First-principles data

[r²SCAN+rVV10] elpasolite Cs₂NaTbCl₆: dNN(Tb–Cl) = 2.63 Å, dNN(Na–Cl) = 2.70 Å, dNN(Cs–Cl) = 3.77 Å
[DFT-PBEsol] Y4Co4SiGe3 (space group I4mm): V/N = 17.3 Å³ per atom
[DFT-r2SCAN] tetragonal Mg₄IrAu₃ (space group P4/mmm): elastic stiffness constant C11 = 143 GPa, elastic stiffness constant C12 = 89.7 GPa, elastic stiffness constant C13 = 86.0 GPa, elastic stiffness constant C33 = 137 GPa, elastic stiffness constant C44 = 65.8 GPa, elastic stiffness constant C66 = 69.1 GPa
[DFT-r2SCAN] La3Pt4Zn7 (space group C2/m): Fermi-level DOS including spin-orbit effects = 0.50 per eV per atom, cohesive energy including spin-orbit coupling = 3.79 eV/atom
[DFT-r2SCAN] (111) antiperovskite tetracobalt nitride surface, top layer a half-occupied layer of N, then 4 Co: direction-averaged surface stress (tensile positive) = 2.0 N/m
[DFT-r2SCAN] Y2Rh3PtGe4 (space group P-4m2): real dielectric function ε1(633 nm) = -4.3, ε2 at 633 nm = 13
[r²SCAN+rVV10 shifted to the HSE06 gap] triclinic C₉H₉ClN₄O (space group P1̄): principal refractive index at 589 nm (30° from a) = 1.53, refractive index at 20° from [001] at a wavelength of 589 nm = 1.89, index of refraction at 589 nm along a principal axis tilted 22° from b = 2.08
[r²SCAN + spin-orbit coupling] BaSn2 (space group P-3m1) (remark: The undoped crystal's own electrons and holes change the coefficient by 10 μV/K or more up to 10¹⁹ per cm³ at 300 K, up to 10²⁰ at 600 K and up to 10²⁰ at 900 K, and the second set's often at heavier doping and lower temperature too. Those values, of which some even have their sign reversed, hang on the overlap, and on giving electrons and holes the same relaxation time. r2SCAN can close a real gap. HSE06 gives these bands no gap): Seebeck coefficient α at 300 K without doping = 60 uV/K, Seebeck coefficient α at 600 K without doping = 18 uV/K, Seebeck coefficient α at 900 K without doping = -10 uV/K
[r²SCAN + spin-orbit coupling] monoclinic RbZn(HSeO₃)₂Cl (space group P2/c), conduction electrons: Seebeck coefficient at 300 K and a carrier concentration of 1e+18 cm⁻³ = -533 uV/K, Seebeck coefficient at 300 K and a carrier concentration of 1e+19 cm⁻³ = -336 uV/K, Seebeck coefficient at 300 K and a carrier concentration of 1e+20 cm⁻³ = -153 uV/K, Seebeck coefficient at 300 K and a carrier concentration of 1e+21 cm⁻³ = -50 uV/K
[r²SCAN with HSE06 band edges] monoclinic rubidium lanthanum tungstate (space group C2/m), W vacancy, 4i site at (0.3, 0, 0.07): trap level Et − Ev (-3/-1) = 3.01 eV, trap depth Ec − Et (-3/-1) = 2.19 eV, trap level Et − Ev (-6/-3) = 4.06 eV, trap depth Ec − Et (-6/-3) = 1.14 eV
[r²SCAN+rVV10] orthorhombic Ba₂MgAsP (space group Cmc2₁), temperature: 300 K: intragrain lattice thermal conductivity along a for a grain size of 100 nm = 2.5 W/(m·K), lattice contribution to the thermal conductivity along b within one grain of size 100 nm = 0.97 W/(m·K), intragranular κ_lat along the c axis (grain size 100 nm) = 1.4 W/(m·K)
[DFT-HSE06] rhombohedral C₁₂H₃₆I₄O₆S₆Zn (space group R3̄): computed Eg = 2.49 eV
[DFT-r2SCAN] tetragonal YTiIr (space group P4/nmm): ε2^inter(3 eV) = 15, ε2^inter(5 eV) = 12
[r²SCAN+rVV10] glassy Al₀.₆₁Mg₀.₃₁Si₀.₀₈O₁.₃₉ (remark: a learned potential made the glass): mass density (ρ) = 3.04 g/cm³
[DFT-r2SCAN] monoclinic WNi₂Rh₆ (space group C2/m): elastic stiffness constant C44 = 173 GPa, elastic stiffness constant C55 = 117 GPa, elastic stiffness constant C66 = 174 GPa, elastic stiffness constant C15 = 33.9 GPa, elastic stiffness constant C25 = -5.9 GPa, elastic stiffness constant C35 = -45.4 GPa
[DFT-r2SCAN] tetragonal MgCrSe₂ (space group P4/mmm) (remark: without LO-TO splitting): highest phonon wavenumber at q = 0 (without LO–TO splitting) = 232 1/cm
[DFT-r2SCAN] tetragonal Zr₂Pt₂Al (space group P4/mbm): unscreened Drude plasma energy = 4.34 eV, minimum unscreened plasma energy over polarizations = 3.04 eV, first (lowest) plasmon energy = 15.86 eV, −Re(ε)/Im(ε) at a wavelength of 633 nm = 0.00, absorptance averaged over the solar spectrum in the opaque limit = 41 %, luminous transmittance of a 10 nm thick film = 23 %
[r²SCAN+rVV10] monoclinic BiAsTe₃ (space group P2₁/m): dNN(As–Te) = 2.75 Å, dNN(Bi–Te) = 3.00 Å
[r²SCAN with HSE06 band edges] c-BN(001) with a ZrIr₂ overlayer (remark: this method failed its lab check): ΦBn = 3.38 eV, ΦBp = 2.40 eV
[DFT-HSE06] glassy O-Nb (28.6 at.% Nb, balance O), Hf at the Nb position, averaged over sites (remark: this method failed its lab check; a learned potential made the glass; the carrier often lies away from the defect): trap level Et − Ev (-2/-1) = 4.06 eV, trap depth Ec − Et (-2/-1) = 0.25 eV
[DFT-HSE06] tetragonal CaAg₂O₄ (space group I4₁/a), interstitial Ca (remark: further charges may be stable): trap level Et − Ev (+1/+2) = 1.22 eV, trap depth Ec − Et (+1/+2) = 1.26 eV, trap level Et − Ev (0/+1) = 1.67 eV, trap depth Ec − Et (0/+1) = 0.81 eV
[r²SCAN+rVV10 with HSE06 band edges] CuHgSeBr (space group Pmma), interstitial Br, in equilibrium with the phases into which the crystal would decompose: formation energy at the VBM for charge state -1 = 3.12 eV
[r²SCAN+rVV10] orthorhombic Ba₂RhPdBi₄ (space group Amm2) (remark: metallic, and in good metals electrons carry most of the heat): K/G = 2.61, longitudinal sound velocity vL = 3.07 km s⁻¹, S-wave velocity VS = 1.55 km s⁻¹, average sound velocity = 1.74 km s⁻¹, Debye temperature (ΘD) = 166 K, κ_min = 0.36 W/(m·K)
[DFT-r2SCAN] tetragonal YPtAl₅ (space group P4/mmm): unscreened Drude plasma energy = 5.20 eV, minimum unscreened plasma energy over polarizations = 3.71 eV, first (lowest) plasmon energy = 16.17 eV, absorptance averaged over the solar spectrum in the opaque limit = 43 %, luminous transmittance of a 10 nm thick film = 21 %, width of the hyperbolic frequency range = 0.00 eV